Simulation summary

Compound	Symmetry	Functional	Result
Ba3H5I	Cmcm	DFT-HSE06	calculated lowest direct bandgap 3.64 eV; calculated electronic band gap Eg with SOC included 3.47 eV; calculated minimum direct band gap with spin-orbit coupling 3.64 eV
Rb3Re2OBr10	I4/mmm	DFT-HSE06	calculated lowest direct bandgap 1.13 eV